Calculated properties

Task: estimate the r2SCAN result for rhombohedral Hf6AlN [R-3].
Answer: modulus of elasticity in shear 57.9 GPa, modulus of elasticity 151 GPa, ν 0.31, mass density 12.1 g/cm³, K 130 GPa and universal elastic anisotropy index 0.93